First-principles data

formula & symmetry & case & functional & remark & result & lab value \\
\hline
BaMg2Hf2O7 & I4/mmm & at 300 K & r²SCAN & - & 50% quantile of the κ$_L$-weighted phonon frequency distribution for a 100 nm grain size 133 cm⁻¹; 90% quantile of the κ$_L$-weighted phonon frequency distribution for a 100 nm grain size 382 cm⁻¹ & - \\
tetragonal TaMn$_4$Al$_4$Si$_6$ & I4/mmm & double counting: fixed, bands: pbesol, kelvin: 600 & PBEsol+DMFT at 600 K with a fixed double counting, paramagnetic & - & PM-state E$_{gap}$ (DMFT) 0.0 eV; DMFT mass enhancement 1.18; coefficient of the T-linear electronic heat capacity per formula unit in DMFT 5.5 mJ/(mol K²); largest long-lived local moment along one axis in paramagnetic DMFT 0.16 Bohr magnetons; largest equal-time local moment along one axis in DMFT 1.78 Bohr magnetons & - \\
rhombohedral MgZnTeSe & R3m & - & HSE06+D3 & - & calculated energy gap 2.66 eV & - \\
monoclinic Sn$_2$SiF$_8$ & C2/m & - & r2SCAN+rVV10 & - & zz component of the Sn electric-field-gradient tensor in its principal axis system -23.8 ×10²¹ V/m²; asymmetry parameter η of the Sn EFG tensor 0.22; zz component of the Si electric-field-gradient tensor in its principal axis system -0.86 ×10²¹ V/m²; asymmetry parameter η of the Si EFG tensor 0.12 & - \\
monoclinic BiRuO$_4$ & P2$_1$/c & - & r²SCAN & - & D$_{calc}$ 8.21 g/cm^3; E$_{hull}$ (compound itself excluded from the hull) -19 meV per atom; cohesive energy E$_c$ 4.52 eV per atom & - \\
monoclinic SrCaAl$_4$O$_8$ & P2$_1$ & - & r²SCAN & - & modulus of elasticity in shear 49 GPa; Young's modulus of elasticity 123 GPa & - \\
orthorhombic Sr$_2$ZnAs$_2$ & Cmc2$_1$ & holes & HSE06+SOC & - & Seebeck coefficient at 900 K and a carrier concentration of 1e+18 cm⁻³ 600 uV/K; Seebeck coefficient at 900 K and a carrier concentration of 1e+19 cm⁻³ 406 uV/K; Seebeck coefficient at 900 K and a carrier concentration of 1e+20 cm⁻³ 225 uV/K; Seebeck coefficient at 900 K and a carrier concentration of 1e+21 cm⁻³ 92 uV/K & - \\
Ba2Cu2HfSe5 & C2/m & electrons & HSE06+SOC & - & Seebeck coefficient at room temperature and a carrier concentration of 1e+18 cm⁻³ -434 uV/K; Seebeck coefficient at room temperature and a carrier concentration of 1e+19 cm⁻³ -242 uV/K; Seebeck coefficient at room temperature and a carrier concentration of 1e+20 cm⁻³ -94 uV/K; Seebeck coefficient at room temperature and a carrier concentration of 1e+21 cm⁻³ -21 uV/K & - \\
Cu3Zn2Al3 & R-3m & (10-14) surface & r²SCAN & - & workfunction 4.16 eV & - \\
antipolar orthorhombic HfO$_2$ & - & missing oxygen atom, crystallographic site 8c, frac. coords. [0.0, 0.02, 0.74] & DD-RSH-CAM & further charges may be stable & no-phonon line energy for hole trapping by the defect in charge state +1 4.57 eV; lattice relaxation energy for hole capture by the +1 charge state 1.35 eV; average phonon energy for hole capture in charge state +1 50 meV; lower limit of the Huang-Rhys parameter for hole capture at q = +1 27.0; crossing-point barrier for nonradiative multiphonon hole capture by the center in charge state +1 1.92 eV; emission maximum assuming radiative hole capture by a center of charge +1 3.22 eV & - \\
monoclinic PtTeSe$_4$ & C2/m & arsenic-for-selenium substitution, most favourable growth environment for this defect, position 4i, (x, y, z) = (0.38, 0, 0.09) & r2SCAN+rVV10 with HSE06 band edges & - & ΔE$_f$(q = 0) with the Fermi energy at the VBM 0.66 eV; ΔE$_f$(q = -1) with the Fermi energy at the VBM 0.67 eV & - \\
tetragonal Ba$_2$MgPt$_3$Sn$_4$ & P$\bar{4}$m2 & - & r²SCAN & - & closest Pt–Sn contact distance 2.71 Å; closest Mg–Sn contact distance 2.82 Å; closest Ba–Sn contact distance 3.58 Å & - \\
tetragonal CaAg$_2$Al$_2$ & P4/nmm & - & r²SCAN & - & volume per atom 20.6 A^3/atom & - \\
Mn3Pt5 & Cmmm & - & r²SCAN & metallic, and in good metals electrons carry most of the heat & carrier thermal conductivity LσT at room temperature calculated with PBEsol 67 W/(m K); K/μ 2.21; longitudinal speed of sound 4.48 km s⁻¹; shear sound velocity 2.38 km s⁻¹; mean sound velocity v$_m$ 2.66 km s⁻¹; Debye temperature 322 K; theoretical minimum κ$_L$ 0.85 W/(m K) & - \\
cubic NaI & Fm$\bar{3}$m & - & HSE06, corrected for spin-orbit coupling & - & calculated E$_g$ (direct) 4.29 eV & band gap 5.89 eV \\
orthorhombic Rb$_2$GaAlS$_4$ & Fddd & - & r2SCAN+rVV10 & - & E$_{form}$ -1.35 eV per atom & - \\